Computed values

According to harmonic phonons (r2SCAN+rVV10, with PBEsol+U's Born charges), tetragonal Ga$_{4}$MnS$_{8}$Zn (P-4) has a ratio of the lowest phonon gap's upper edge to its lower (1 if there is no gap) by r2SCAN of 1.23, a zero-point energy by r2SCAN of 42.4 meV per atom, a vibrational entropy at 298 K by r2SCAN of 393 J/(mol K) and a harmonic heat capacity at 298 K by r2SCAN of 309 J/(mol K).

At the DFT (r2SCAN) level, triclinic P$_{10}$Si$_{7}$Sr (P1) shows a vibrational entropy (50 K) of 34 J/(mol K), a vibrational entropy (100 K) of 112 J/(mol K), a vibrational entropy (200 K) of 272 J/(mol K), a vibrational entropy (298 K) of 407 J/(mol K), a vibrational entropy (600 K) of 688 J/(mol K) and a vibrational entropy (1000 K) of 909 J/(mol K).

According to PET-MAD, harmonic, at constant volume, on a structure that the potential relaxed and DFT didn't, monoclinic Mo$_{5}$Si$_{2}$ (C2/c) has a harmonic heat capacity at 298 K by a learned potential of 156.8 J/(mol K).

According to r2SCAN+rVV10, rhombohedral BaRh$_{2}$Sb (R-3m) has an energy above hull of 81 meV/atom, a cohesive energy of 4.77 eV/atom, a states at Fermi level of 0.42 per eV per atom, an unenhanced Sommerfeld coefficient of 3.92 mJ/(mol K²), a density of 7.95 g/cm³ and a formation energy with spin-orbit coupling of -0.600 eV/atom.

At the r2SCAN+rVV10 level, Si$_{0.92}$Sr$_{0.08}$O$_{x}$ glass (remark: a learned potential made the glass) shows a vibrational entropy at 300 K of 1.79 k_B per atom and a zero-point energy of 102 meV/atom.

According to DFT (r2SCAN), SrCu2Al2 (I4/mmm) has an energy above hull of 69 meV/atom, a cohesive energy of 3.60 eV/atom, a states at Fermi level of 0.49 per eV per atom, an unenhanced Sommerfeld coefficient of 5.80 mJ/(mol K²) and a density of 4.67 g/cm³.

According to DFT (r2SCAN), tetragonal AuMg$_{4}$Pt (P4/mmm) has an energy above hull of 73 meV/atom, a cohesive energy of 3.21 eV/atom, a states at Fermi level of 0.35 per eV per atom, an unenhanced Sommerfeld coefficient of 4.92 mJ/(mol K²), a density of 6.46 g/cm³ and a formation energy with spin-orbit coupling of -0.549 eV/atom.

According to r2SCAN+rVV10, tetragonal AmRbTe$_{4}$ (P4/nbm) has an energy above hull of 4 meV/atom, a cohesive energy of 3.24 eV/atom, a states at Fermi level of 0.47 per eV per atom, an unenhanced Sommerfeld coefficient of 6.66 mJ/(mol K²), a density of 6.47 g/cm³ and a formation energy with spin-orbit coupling of -0.992 eV/atom.